{"formula": "W", "xc": "rSCAN", "unit-cell volume [Å³]": 31.81, "number of atoms in the cell": 2, "volume per atom [Å³]": 15.91}
{"formula": "orthorhombic Ca1 I3 K1", "sg": "Cmcm, orthorhombic", "xc": "r2SCAN", "unit-cell volume [Å³]": 814.6, "number of formula units Z": 4, "volume per atom [Å³]": 40.73}
{"formula": "SrGa2O4", "sg": "P21/c", "xc": "HSEsol", "unit-cell volume [Å³]": 785.7, "number of atoms in the cell": 56}
{"formula": "rock-salt CoO", "sg": "Fm-3m", "xc": "revPBE", "unit-cell volume [Å³]": 75.76, "number of formula units Z": 4}
{"formula": "cubic Hf1 O6 Pb1 Sr2", "sg": "Fm-3m, cubic", "xc": "r2SCAN", "unit-cell volume (40 atoms) [Å³]": 578.0, "volume per atom [Å³]": 14.45}
{"formula": "trigonal Ca1 P2 Zn2", "sg": "P-3m1, trigonal", "xc": "r2SCAN+D3(BJ)", "unit-cell volume (5 atoms) [Å³]": 93.10}
{"formula": "hexagonal N3 Ru1 Ta1 Zr1", "sg": "P-6, hexagonal", "xc": "PBEsol", "unit-cell volume (6 atoms) [Å³]": 67.86}
{"formula": "monoclinic As1 Ba2 Pt2 Si1", "sg": "P21, monoclinic", "xc": "r2SCAN", "unit-cell volume (12 atoms) [Å³]": 303.2}